Q: What does SevenNet-0 (machine-learned potential) give for neutral In_P (site 2 of 3) in InGa6P3Sb4 in Cm, #8 (42-atom cell, from the pure elements)?
A: The defect formation energy is 1.34 eV.